We ran r2SCAN+U on Cr₂FeO₈Rb (#12) and found that its unit cell volume is 383.0 Å³ and its number of formula units Z is 2.
We ran MACE-MPA-0 (machine-learned potential) on CsCl-type MgPd (Pm-3m) and found that its unit cell volume (Z = 1) is 32.14 Å³.
When SrPtAuZn (R3m) is calculated with HISS+SOC, the unit cell volume (hexagonal axes, Z = 3) is 274.9 Å³.
We ran SOGGA on CuFeIr₆ (#123) (remark: doubtful) and found that its unit cell volume (Z = 1) is 106.6 Å³.